Simulation summary

Co3Ti2Si (P-3m1) by r2SCAN → volume of the conventional unit cell (6 atoms) 73.67 Å³
SnGaMg<sub>2</sub>Sr<sub>2</sub> (P2<sub>1</sub>/m, #11) by r2SCAN → cell volume 349.0 Å³, number of atoms in the cell 12, volume per atom 29.08 Å³
anatase-type zirconium oxide (I4<sub>1</sub>/amd, #141) by PBEsol → volume of the conventional unit cell (Z = 4) 170.3 Å³
Cu<sub>9</sub>Ag (C2/m, #12) by PBEsol → volume of the unit cell 237.6 Å³, number of formula units Z 2
tetragonal bismuthyl bromide (P4/nmm, #129) by r2SCAN+D4 → conventional cell volume 127.1 Å³, number of formula units Z 2
Nb<sub>5</sub>S<sub>8</sub> (C2/m, #12) by r2SCAN+rVV10 → cell volume (Z = 2) 522.9 Å³, volume per atom 20.11 Å³
nickel monoxide (NiO) (R-3m, #166) by rigid-ion Morse (force field) → volume of the unit cell (hexagonal axes) 55.16 Å³, number of atoms in the cell 6
GaRhTiMg (F-43m, #216) by WC → unit-cell volume (Z = 4) 237.6 Å³, volume per atom 14.85 Å³
GaCsF<sub>4</sub> (P4/mmm, #123) by PET-MAD-S 1.6+D3(BJ) (machine-learned potential) → conventional cell volume 95.75 Å³, number of atoms in the cell 6
AlInO<sub>3</sub> (Pmn2<sub>1</sub>, #31) by HSE06 → cell volume (10 atoms) 167.5 Å³
TiV3B4 (Pmm2) by PBEsol → cell volume V (Z = 1) 73.60 Å³
Ag2CdThTe4 (P2/m) by PET-MAD-S 1.6 (machine-learned potential) → conventional cell volume (Z = 1) 234.6 Å³, volume per atom 29.32 Å³